W4Mo glass was studied in r²SCAN (remark: a learned potential made the glass; some cells are partly ordered), where its density equals 16.8 g/cm³.
Sc3Zr2Fe2 (space group C2/m, No. 12) was studied in r²SCAN, where its density equals 5.08 g/cm³.
Hf4CoPt (space group I422, No. 97) was studied in r²SCAN, where its density equals 14.1 g/cm³.
CaLa3NiPd11 (space group Fmm2) was studied in r²SCAN, where its density equals 9.76 g/cm³, its formation energy ΔEcp relative to the most competing phases equals 74 meV atom⁻¹, its cohesive energy per atom equals 4.65 eV/atom and its Fermi-level density of states equals 0.38 per eV per atom.
Within r2SCAN+rVV10, Bi4As2S3 (space group P3m1, No. 156) is found to have a density of 7.37 g/cm³, a formation energy ΔEcp relative to the most competing phases of 40 meV atom⁻¹, a cohesive energy per atom of 3.07 eV/atom and a Fermi-level density of states of 0.04 per eV per atom.
Within r2SCAN+rVV10, LiTiO(AsO4) (space group P21/c, No. 14) is found to have a density of 3.71 g/cm³, a formation energy ΔEcp relative to the most competing phases of 22 meV atom⁻¹ and a cohesive energy per atom of 5.32 eV/atom.
Mg3ScAlN4 (space group P21/c, No. 14) was studied in r²SCAN, where its density equals 3.18 g/cm³, its formation energy ΔEcp relative to the most competing phases equals 13 meV atom⁻¹ and its cohesive energy per atom equals 4.89 eV/atom.
Within r²SCAN, CsPt2Cd3 (space group Cmcm, No. 63) is found to have a density of 9.33 g/cm³, a formation energy ΔEcp relative to the most competing phases of -28 meV atom⁻¹, a cohesive energy per atom of 2.89 eV/atom and a Fermi-level density of states of 0.27 per eV per atom.
HfPt4Zn3 (space group Pmma) was studied in r²SCAN, where its density equals 15.80 g/cm³, its formation energy ΔEcp relative to the most competing phases equals 13 meV atom⁻¹, its cohesive energy per atom equals 4.98 eV/atom and its Fermi-level density of states equals 0.22 per eV per atom.
Within r2SCAN+rVV10, CaPr2Te4 (space group P2/m, No. 10) is found to have a density of 5.38 g/cm³ and a formation energy ΔEcp relative to the most competing phases of 67 meV atom⁻¹.
Cr3Si (space group Fm-3m, No. 225) was studied in r²SCAN (remark: doubtful), where its density equals 6.340 g/cm³, its avg. NN distance rNN equals 2.502 Å, its a-axis lattice constant equals 5.778 Å and its mean distance between the chromium site and the 8 closest atoms equals 2.502 Å. When Cr3Si (cubic, Pm-3n) is measured, the density is 6.4 g/cm³ (298 K).
Within r2SCAN+rVV10, amorphous Si66Al12P12Y10 oxide (remark: a learned potential made the glass) is found to have a density of 2.61 g/cm³.
ScTiO3 (space group R-3, No. 148) was studied in r2SCAN+U, where its density equals 4.17 g/cm³ and its formation energy ΔEcp relative to the most competing phases equals 33 meV atom⁻¹.
Ti2W (space group P-3m1, No. 164) was studied in r²SCAN, where its density equals 9.47 g/cm³, its formation energy ΔEcp relative to the most competing phases equals 46 meV atom⁻¹, its cohesive energy per atom equals 5.77 eV/atom and its Fermi-level density of states equals 1.02 per eV per atom.
ScHf3C2Te2 (space group P-3m1, No. 164) (P-3m1 order with 0% unlike pairs) was studied in r²SCAN, where its density equals 10.09 g/cm³, its avg. NN distance rNN equals 2.488 Å, its a-axis lattice constant equals 3.530 Å and its unit-cell parameter c equals 26.23 Å.
SiBAs (space group Imm2) was studied in r²SCAN, where its density equals 4.03 g/cm³, its formation energy ΔEcp relative to the most competing phases equals 153 meV atom⁻¹ and its cohesive energy per atom equals 4.57 eV/atom.
Within r²SCAN, body-centered cubic Ba is found to have a density of 3.51 g/cm³. Experimentally, Ba (Im-3m) has a density of 3.59 g/cm³ (bcc, 293 K, X-ray diffraction).
Within r²SCAN, LaZrN2 (space group R-3m) is found to have a density of 7.33 g/cm³, a formation energy ΔEcp relative to the most competing phases of -17 meV atom⁻¹, a cohesive energy per atom of 6.56 eV/atom and a Fermi-level density of states of 0.27 per eV per atom.
Be3HgTe4 (space group P-43m, No. 215) (-3% biaxial strain in the (110) plane) was studied in r²SCAN, where its density equals 6.218 g/cm³, its avg. NN distance rNN equals 2.473 Å, its shortest bond length from Hg to its first coordination sphere equals 2.714 Å, its longest Hg bond length in the first coordination shell equals 2.730 Å and its perpendicular strain ε⊥ along the (110) normal equals 2.243 %.
Within r²SCAN, Zr3Pd4Zn2 (space group C2/m) (remark: elastically unstable) is found to have a density of 8.82 g/cm³.
MgHg2Te3 (space group Cc, No. 9) was studied in r²SCAN, where its density equals 6.42 g/cm³, its formation energy ΔEcp relative to the most competing phases equals 13 meV atom⁻¹ and its cohesive energy per atom equals 2.05 eV/atom.
Within r²SCAN, Ba2AuAs (space group R-3m) is found to have a density of 5.983 g/cm³, an avg. NN distance rNN of 3.313 Å, an a-axis lattice constant of 4.814 Å, a unit-cell parameter c of 22.67 Å and a mean distance between the arsenic site and the 6 closest atoms of 3.263 Å.
Within r²SCAN, Nd2IrAg (space group P21/m, No. 11) is found to have a density of 9.85 g/cm³, a formation energy ΔEcp relative to the most competing phases of -5 meV atom⁻¹ and a Fermi-level density of states of 0.69 per eV per atom.
Cs4Mo4(NSO3)(SO4)7 (space group P1, No. 1) was studied in r2SCAN+U, where its density equals 3.66 g/cm³ and its formation energy ΔEcp relative to the most competing phases equals 36 meV atom⁻¹.
Within r²SCAN, YHfNi2Si2 (space group P-6m2, No. 187) is found to have a density of 7.49 g/cm³, a formation energy ΔEcp relative to the most competing phases of 4 meV atom⁻¹, a cohesive energy per atom of 5.73 eV/atom and a Fermi-level density of states of 0.41 per eV per atom.
Within r²SCAN, Bi2MgO6 (space group Pbcn) is found to have a density of 7.96 g/cm³, a formation energy ΔEcp relative to the most competing phases of 26 meV atom⁻¹ and a cohesive energy per atom of 3.97 eV/atom.
V3In2Sn5 (space group Fmm2, No. 42) was studied in r²SCAN, where its density equals 7.08 g/cm³, its formation energy ΔEcp relative to the most competing phases equals 223 meV atom⁻¹, its cohesive energy per atom equals 3.37 eV/atom and its Fermi-level density of states equals 0.61 per eV per atom.
SnSe3 (space group P21/m, No. 11) was studied in r2SCAN+rVV10, where its density equals 5.42 g/cm³, its formation energy ΔEcp relative to the most competing phases equals 153 meV atom⁻¹, its cohesive energy per atom equals 3.07 eV/atom and its Fermi-level density of states equals 0.14 per eV per atom.
Within r²SCAN, RhZn4 (space group I4/m, No. 87) is found to have a density of 8.89 g/cm³, a formation energy ΔEcp relative to the most competing phases of 40 meV atom⁻¹, a cohesive energy per atom of 2.55 eV/atom and a Fermi-level density of states of 0.31 per eV per atom.
half-Heusler NbCoSb (space group F-43m, No. 216) was studied in PBEsol, where its density equals 8.84 g/cm³, its formation energy ΔEcp relative to the most competing phases equals 146 meV atom⁻¹ and its Fermi-level density of states equals 1.39 per eV per atom. When NbCoSb (F-43m) is measured, the density is 8.844 g/cm³ (half-Heusler, polycrystal, from lattice constant, hot pressed at 900 C, X-ray density).
Within r²SCAN, CrSn (space group R3, No. 146) is found to have a density of 7.19 g/cm³, a formation energy ΔEcp relative to the most competing phases of 193 meV atom⁻¹, a cohesive energy per atom of 3.18 eV/atom and a Fermi-level density of states of 0.50 per eV per atom.
Cs3RbAu2HCl (space group Pm, No. 6) was studied in HSE06, where its density equals 4.340 g/cm³, its avg. NN distance rNN equals 3.400 Å, its a-axis lattice constant equals 8.530 Å, its lattice parameter b equals 4.970 Å, its unit-cell parameter c equals 8.708 Å and its ∠(a, c) of the conventional cell equals 108.6 deg.